Computed values

| Compound | Symmetry | System | Theory | Remark | Result |
|---|---|---|---|---|---|
| Ca5As4 | Cmce | holes | HSE06 + SOC | - | S at carrier concentration 1e+18 cm⁻³ and T = 300 K 453 μV/K; S at carrier concentration 1e+19 cm⁻³ and T = 300 K 259 μV/K; S at carrier concentration 1e+20 cm⁻³ and T = 300 K 94 μV/K; S at carrier concentration 1e+21 cm⁻³ and T = 300 K 29 μV/K |
| Cd3Be12PoTe14 | Imm2, #44 | - | r2SCAN+rVV10 | - | mass density 5.48 g/cm^3; cohesive energy 3.36 eV/atom |
| MnI2Br5 | I4 | - | r2SCAN+rVV10 | - | total magnetic moment per atom 0.00 μ_B/atom |
| Ca2Pd4Si3 | Cmce, #64 | - | DFT-r2SCAN | - | ε2^inter(3 eV) 7.6; ε2^inter(5 eV) 6.3 |
| CoInTiS3 | P2_1/m, #11 | - | DFT-r2SCAN | - | E_f -0.94 eV/atom |
| Rh(100)/PtS2 monolayer | - | - | r2SCAN+rVV10 | the sheet didn't stay whole | Wad (unrelaxed) 2.21 J m-2; monolayer–substrate separation 2.00 Å; WF of the contact 5.20 eV; change in vacuum level upon adsorption of the 2D material 0.217 eV |
| corundum Al2O3 | - | vacancy-mediated O self-diffusion, doubly positive | DFT-r2SCAN | not checked against measurements | activation energy for one nearest-neighbor hop (2.53 Å) 1.03 eV |
| Ca5LaPt6 | Cmmm, #65 | - | DFT-r2SCAN | - | bare plasma frequency ωpl 4.02 eV; √⟨v_F²⟩ 7.93 ×10⁵ m/s; product of resistivity and mean free path 26.1 ×10⁻¹⁶ Ω m²; minimum unscreened plasma frequency 3.90 eV; maximum plasma frequency 4.14 eV; ρ0λ along the best axis 24.0 ×10⁻¹⁶ Ω m² |
| ZrMo2O8 | C2/c | +1% uniaxial strain along [100] | GW (G0W0 from r2SCAN) | - | calculated smallest direct gap 4.691 eV |
| Cs2LiYBr6 | Fm-3m, #225 | - | r2SCAN+rVV10 shifted to the HSE06 gap | - | direct optical absorption onset E_onset at 10 μm⁻¹ 5.64 eV; direct contribution to the absorption coefficient at 589 nm 0.00 per μm; maximum theoretical PV efficiency for a 0.5-micrometer-thick absorber (direct absorption only) 0.0 % |
| Cu2Cd3Ge4S12 | I-4, #82 | - | DFT-r2SCAN | - | total magnetic moment per atom 0.00 μ_B/atom |
| DyPd2Sn | Fm-3m | (110) surface, ending in DyPd2Sn over DyPd2Sn | DFT-r2SCAN | - | isotropic surface stress f (tensile positive) 2.7 N/m |